Calculated properties

According to r2SCAN, CrTiCN (Cm) has a net magnetisation of 0.00 μB per formula unit. At the PBE+rVV10L level, antiperovskite Mn3AgN (Pm-3m) shows a net magnetisation of 9.96 μB per formula unit. According to r2SCAN, ScAl3N4 (Cm) has a net magnetisation of 0.00 μB per formula unit. At the r²SCAN+rVV10 level, CsCdBr3 (cesium cadmium tribromide) (Imma) shows a net magnetisation of 0.00 μB per formula unit. At the r2SCAN level, VRu3 (R-3m) (remark: the magnetic order is undecided) shows a net magnetisation of 0.63 μB per formula unit. At the r2SCAN level, MnP-type iron(III) phosphide shows a net magnetisation of 0.00 μB per formula unit. According to r²SCAN+rVV10, RbMgBr3 (P63/mmc) has a net magnetisation of 0.00 μB per formula unit. According to HSE06, Ba2CoWO6 (Fm-3m) (remark: other calculations of this phase find no net moment) has a net magnetisation of 3.0 μB per formula unit. According to r²SCAN+rVV10, Sr2SnC3 (Pbam) (remark: the magnetic order is undecided) has a net magnetisation of 0.17 μB per formula unit. At the r2SCAN level, Fe3CoAl4 (I4/mmm) shows a net magnetisation of 1.00 μB per formula unit. According to PBE+U, Eu2Cu3As4 (Ibam) (remark: another spin order may be lower) has a net magnetisation of 13.93 μB per formula unit. At the r2SCAN level, LiMnCl3 (C2/m) shows a net magnetisation of 0.00 μB per formula unit. According to r2SCAN, Mg3Sb (Pm-3m) has a net magnetisation of 0.00 μB per formula unit. At the r²SCAN+D3(BJ) level, MgVI4 (P2/m) (remark: another spin order may be lower) shows a net magnetisation of 3.0 μB per formula unit. At the r2SCAN level, NaBiSe2 (R-3m) shows a net magnetisation of 0.00 μB per formula unit. According to PBEsol, MgMn5Se6 (P-62m) (remark: another spin order may be lower) has a net magnetisation of 23.73 μB per formula unit.